HfSnAs2 in P-6m2 was studied in r²SCAN, where its plasma frequency ωp equals 2.63 eV, its √⟨v_F²⟩ equals 6.13 ×10⁵ m/s, its electrical resistivity times electron MFP equals 45.3 ×10⁻¹⁶ Ω m², its smallest principal plasma frequency equals 0.95 eV, its maximum plasma frequency equals 3.15 eV and its resistivity × MFP along the best axis equals 31.7 ×10⁻¹⁶ Ω m².